DFT results

| Crystal | Space group | Functional | Result |
|---|---|---|---|
| orthorhombic Li3Cu3Ta2S8 | I222, no. 23 | r2SCAN | average Bader volume of Li 3.9 Å3; average Bader volume of Cu 14.0 Å3; average Bader volume of Ta 14.3 Å3; average Bader volume of S 33.7 Å3 |
| orthorhombic BaMgAl2Si | Imm2, no. 44 | r2SCAN | average Bader volume of Ba 27.0 Å3; average Bader volume of Mg 7.6 Å3; average Bader volume of Al 23.6 Å3; average Bader volume of Si 36.7 Å3 |
| orthorhombic La2Pt5Ga3 | Ibam, no. 72 | r2SCAN | average Bader volume of La 20.9 Å3; average Bader volume of Pt 22.5 Å3; average Bader volume of Ga 13.7 Å3 |
| Pd2Pt5Al | I4/mmm | r2SCAN | average Bader volume of Pd 14.3 Å3; average Bader volume of Pt 17.2 Å3; average Bader volume of Al 4.8 Å3 |
| monoclinic Cu3GeO2(PO4)2 | P2_1/m, no. 11 | r2SCAN | average Bader volume of Cu 10.2 Å3; average Bader volume of Ge 7.6 Å3; average Bader volume of P 2.7 Å3; average Bader volume of O 13.6 Å3 |
| monoclinic PbLu2F8 | C2/m, no. 12 | r2SCAN | average Bader volume of Pb 19.6 Å3; average Bader volume of Lu 11.1 Å3; average Bader volume of F 12.6 Å3 |
| monoclinic Cs2LiNiF6 | C2/m, no. 12 | r²SCAN+U | average Bader volume of Cs 33.8 Å3; average Bader volume of Li 2.8 Å3; average Bader volume of Ni 7.0 Å3; average Bader volume of F 14.8 Å3 |
| rhombohedral Zr6InC | R-3, no. 148 | r2SCAN | average Bader volume of Zr 20.6 Å3; average Bader volume of In 30.1 Å3; average Bader volume of C 14.9 Å3 |
| tetragonal Ta14V | P4_2/mnm, no. 136 | r2SCAN | average Bader volume of Ta 18.5 Å3; average Bader volume of V 12.7 Å3 |
| tetragonal Cu3Ag | P4/mmm, no. 123 | r2SCAN | average Bader volume of Cu 12.0 Å3; average Bader volume of Ag 15.9 Å3 |
| LaPd2Au3 | P6/mmm | r2SCAN | average Bader volume of La 22.0 Å3; average Bader volume of Pd 17.7 Å3; average Bader volume of Au 20.6 Å3 |
| orthorhombic CaYIr2Al | Imm2, no. 44 | r2SCAN | average Bader volume of Ca 12.9 Å3; average Bader volume of Y 15.7 Å3; average Bader volume of Ir 31.3 Å3; average Bader volume of Al 9.7 Å3 |
| YAu2In2 | Pmmn | r2SCAN | average Bader volume of Y 15.8 Å3; average Bader volume of Au 27.3 Å3; average Bader volume of In 23.0 Å3 |
| monoclinic Sn3Se3S | P2_1/m, no. 11 | r²SCAN+rVV10 | average Bader volume of Sn 22.0 Å3; average Bader volume of Se 30.5 Å3; average Bader volume of S 25.8 Å3 |
| tetragonal Y2RuZn4 | P4/nmm, no. 129 | r2SCAN | average Bader volume of Y 15.9 Å3; average Bader volume of Ru 21.3 Å3; average Bader volume of Zn 18.2 Å3 |
| monoclinic Cs6InAs3 | P2_1/m, no. 11 | r²SCAN+rVV10 | average Bader volume of Cs 37.7 Å3; average Bader volume of In 27.7 Å3; average Bader volume of As 45.4 Å3 |
| orthorhombic ZrPd5Pt2 | Pbam, no. 55 | r2SCAN | average Bader volume of Zr 11.8 Å3; average Bader volume of Pd 15.3 Å3; average Bader volume of Pt 18.1 Å3 |
| tetragonal SrAl4Sb2O12 | I4/m, no. 87 | r2SCAN | average Bader volume of Sr 19.2 Å3; average Bader volume of Al 3.2 Å3; average Bader volume of Sb 8.7 Å3; average Bader volume of O 13.3 Å3 |
| tetragonal BaTiCuAs2 | I-4m2, no. 119 | r2SCAN | average Bader volume of Ba 27.3 Å3; average Bader volume of Ti 11.6 Å3; average Bader volume of Cu 15.5 Å3; average Bader volume of As 29.2 Å3 |
| tetragonal Ga4Sn | I4/mmm, no. 139 | r2SCAN | average Bader volume of Ga 18.8 Å3; average Bader volume of Sn 26.8 Å3 |
| monoclinic NiAsF | P2_1, no. 4 | r2SCAN | average Bader volume of Ni 10.9 Å3; average Bader volume of As 20.0 Å3; average Bader volume of F 12.2 Å3 |
| tetragonal Y2Sc2Sn2O | I4/mmm, no. 139 | r2SCAN | average Bader volume of Y 18.1 Å3; average Bader volume of Sc 11.7 Å3; average Bader volume of Sn 41.1 Å3; average Bader volume of O 13.2 Å3 |
| trigonal KCaMnBr6 | P-31c, no. 163 | r²SCAN+U+rVV10 | average Bader volume of K 21.9 Å3; average Bader volume of Ca 13.7 Å3; average Bader volume of Mn 11.0 Å3; average Bader volume of Br 40.7 Å3 |
| Fr2NaLaAt6 | Fm-3m | r²SCAN+rVV10 | average Bader volume of Fr 51.8 Å3; average Bader volume of Na 9.5 Å3; average Bader volume of La 23.2 Å3; average Bader volume of At 61.6 Å3 |